Simulation summary

V$_2$Mo$_2$Al (C2/m) by r²SCAN -> hydrostatic bulk modulus 191 GPa